First-principles data

Q: What does DFT-r2SCAN give for Sr2Au3In4Sn in P-4m2?
A: The interband ε2 (0.5 eV) is 71, the interband ε2 (0.75 eV) is 52, the interband ε2 (1 eV) is 28, the interband ε2 (1.25 eV) is 18, the interband ε2 (1.5 eV) is 21 and the interband ε2 (2 eV) is 14.

Q: What does DFT-PBEsol give for the (10-10) facet of Ba2Pd6SiAs in R-3m (t_film = 7.7 Å)?
A: The surface electron affinity is 3.66 eV.